Compound & Space group & Method & C24 [GPa] & C25 [GPa] & C26 [GPa] & C34 [GPa] & C35 [GPa] & C36 [GPa] \\
\hline
V$_5$FeO$_{12}$ & P1 & r2SCAN+U & 3.7 & -5.3 & 12.9 & 6.5 & 10.8 & -4.9 \\